Simulation summary

[r2SCAN+U] triclinic CuNiO6V2 (P1): cell volume = 98.60 Å³, number of atoms in the cell = 10
[r²SCAN] rhombohedral Co9Nb2Ta (R-3m): conventional cell volume (hexagonal axes) = 420.0 Å³, number of formula units Z = 3
[r²SCAN] cubic CoFe2Si (Fm-3m) (remark: doubtful): volume of the unit cell (Z = 4) = 178.7 Å³
[GGA-PBEsol] Rb2NaIrBr6 (P-3m1): unit cell volume (10 atoms) = 328.4 Å³
[r2SCAN+SOC] rhombohedral AgCl6NaPbSn (R3): unit cell volume (hexagonal axes) = 851.7 Å³, number of formula units Z = 3
[r²SCAN] monoclinic Pb3Se4 (C2/m): unit cell volume = 426.3 Å³, number of formula units Z = 2, volume per atom = 30.45 Å³
[r²SCAN] tetragonal CuGa2Pd (P4/mmm): volume of the unit cell (4 atoms) = 55.86 Å³, volume per atom = 13.96 Å³
[r²SCAN] orthorhombic Co4Ir4Nb3Ti (Imm2): volume of the conventional unit cell (24 atoms) = 326.9 Å³, volume per atom = 13.62 Å³
[OFR2] cubic AgLaNi4 (F-43m): unit cell volume = 346.0 Å³, number of atoms in the cell = 24, volume per atom = 14.42 Å³
[SevenNet-0 (machine-learned potential)] hexagonal Co12P7Ta2 (P-6): unit cell volume = 239.4 Å³, number of atoms in the cell = 21
[HSE] delafossite ScAgO2 (R-3m): cell volume (hexagonal axes) = 167.2 Å³, number of atoms in the cell = 12
[GGA-PBEsol] tetragonal AuI4In (I-4): volume of the unit cell = 470.2 Å³, number of atoms in the cell = 12
[PW91] CaF2 (P4/mmm): conventional cell volume (Z = 1) = 42.12 Å³
[GGA-PBEsol] hexagonal TaTi5 (P-62m): unit cell volume = 101.6 Å³, number of formula units Z = 1, volume per atom = 16.94 Å³
[GGA-PBEsol] orthorhombic AcLuS3 (Pnma): unit cell volume (20 atoms) = 459.0 Å³, volume per atom = 22.95 Å³
[vdW-DF2] Heusler InNi2Ti: volume of the conventional unit cell (16 atoms) = 246.7 Å³